Within a learned potential (on structures that it relaxed and DFT didn't), K4Al3Si3O12Cl (space group P-43n) (ion: K, by: vacancy, directions: 1) is found to have a migration barrier for K by vacancies along the easiest path, by a learned potential of 0.79 eV.